First-principles data

Ti3Fe8Pt (space group P3m1) / r²SCAN / states at Fermi level with spin-orbit coupling: 0.75 per eV per atom / cohesive energy with spin-orbit coupling: 4.88 eV/atom
AgScSe2 (space group R3m) / r²SCAN shifted to the HSE06 gap / refractive index at 589 nm (across c): 3.17 / refractive index at 589 nm (along c): 3.21
InGeSiP (space group Pmc21) / DD-RSH-CAM with spin-orbit coupling / theoretical band gap: 1.21 eV
Ag2HgGeTe4 (space group I-42m) / BLYP+D3(BJ) / energy of formation: 0.06 eV per atom